Computed values

CdInIO6 in P-31c, No. 163; DFT-r2SCAN; electrons per atom (filled shells, I 5p) 1.4; band centre from the valence band top (filled shells, I 5p) -5.93 eV; electrons per atom (filled shells, O 2p) 5.0; band centre from the valence band top (filled shells, O 2p) -2.30 eV
cobalt ruthenium arsenide CoRuAs6 in C2/m, No. 12; DFT-r2SCAN; electrons per atom (filled shells, As 4p) 3.3; band centre from the Fermi level (filled shells, As 4p) -3.16 eV
marcasite FeTe2 in Pnnm; DFT-r2SCAN; electrons per atom (filled shells, Fe 3d) 7.1; band centre from the valence band top (filled shells, Fe 3d) -1.52 eV; electrons per atom (filled shells, Te 5s) 1.8; band centre from the valence band top (filled shells, Te 5s) -12.05 eV; electrons per atom (filled shells, Te 5p) 4.1; band centre from the valence band top (filled shells, Te 5p) -3.93 eV
matlockite-type strontium chloride fluoride in P4/nmm, No. 129; DFT-r2SCAN; electrons per atom (filled shells, Cl 3p) 5.8; band centre from the valence band top (filled shells, Cl 3p) -0.76 eV; electrons per atom (filled shells, F 2p) 5.8; band centre from the valence band top (filled shells, F 2p) -2.43 eV
CaZnOSe in Pnma, No. 62; DFT-r2SCAN; electrons per atom (filled shells, Zn 3d) 9.9; band centre from the valence band top (filled shells, Zn 3d) -5.76 eV; electrons per atom (filled shells, O 2p) 5.4; band centre from the valence band top (filled shells, O 2p) -2.74 eV; electrons per atom (filled shells, Se 4p) 5.3; band centre from the valence band top (filled shells, Se 4p) -1.85 eV
intermetallic LaIr2Al3 in Cmcm, No. 63; DFT-r2SCAN; electrons per atom (filled shells, Al 3p) 2.1; band centre from the Fermi level (filled shells, Al 3p) -3.48 eV
InGaNpCl6 in P42nm; r2SCAN+U; electrons per atom (filled shells, In 5s) 1.9; band centre from the valence band top (filled shells, In 5s) -1.98 eV; electrons per atom (filled shells, In 5p) 0.7; electrons per atom (filled shells, Ga 4s) 1.9; band centre from the valence band top (filled shells, Ga 4s) -3.00 eV; electrons per atom (filled shells, Ga 4p) 0.7
Ba2SrGeO in P4/mmm, No. 123; r2SCAN+rVV10; electrons per atom (filled shells, Ba 5p) 5.9; band centre from the Fermi level (filled shells, Ba 5p) -14.02 eV; electrons per atom (filled shells, Ge 4s) 1.7; band centre from the Fermi level (filled shells, Ge 4s) -7.31 eV; electrons per atom (filled shells, Ge 4p) 4.2; band centre from the Fermi level (filled shells, Ge 4p) -1.17 eV